DFT results

Within HSE06, holes in Rb2NaHoF6 [I4/m] (remark: The holes are so heavy that they may hop rather than move in bands, which the calculation assumes) is found to have a thermopower at 300 K for a doping level of 1e+18 cm⁻³ of 838 μV K⁻¹, a thermopower at 300 K for a doping level of 1e+19 cm⁻³ of 640 μV K⁻¹, a thermopower at 300 K for a doping level of 1e+20 cm⁻³ of 441 μV K⁻¹ and a thermopower at 300 K for a doping level of 1e+21 cm⁻³ of 241 μV K⁻¹.
FeRuP [Pnma] was studied in r²SCAN, where its largest sphere-integrated spin magnetic moment equals 1.71 μB and its energy of the lowest competing magnetic order relative to the lowest altermagnetic order equals -11 meV per magnetic atom.
BaLaAgTe3 (barium lanthanum silver telluride) [P2_1/m] was studied in r2SCAN+rVV10, where its electron effective mass along b equals 0.31 m₀, its electron m* at 2° relative to the a axis equals 0.40 m₀ and its effective electron mass at 2° to the ab-plane normal equals 9.1 m₀.
Within r2SCAN+U, Mg2FeO3 (magnesium iron oxide) [Cm] is found to have a bulk modulus K of 170 GPa.
The point defect V_Zn in CuZn2AlSe4 (copper zinc aluminum selenide) [I-42m] was studied in r2SCAN with HSE06 band edges (remark: further charges may be stable), where its ZPL energy for electron capture by the -1 charge state equals 1.37 eV.
Within r²SCAN, ScGeTaO6 [P42nm] is found to have an electric field gradient Vzz at Sc of 2.86 ×10²¹ V/m², a ηQ(Sc) of 0.22, an absolute value of eQV_zz/h at the scandium nucleus of 15.2 MHz, a position of the highest-frequency peak in the scandium NQR spectrum of 3.24 MHz, an electric field gradient Vzz at Ge of 3.27 ×10²¹ V/m² and a ηQ(Ge) of 0.50.
Na3LiBe2F8 (sodium lithium beryllium fluoride) [P2_1/c] was studied in r²SCAN, where its electron effective mass along b equals 0.63 m₀, its electron effective mass me* along the c direction equals 0.63 m₀ and its me* (⊥ bc) equals 0.64 m₀.
Within r2SCAN+U, a (101) slab of Sr3Fe2O5 (strontium iron oxide) [Immm] (terminated by half a layer of O over FeO, O and Sr) is found to have a position of filled surface states above the valence band edge of 0.37 eV and a direction-averaged surface stress (tensile positive) of -0.1 N/m.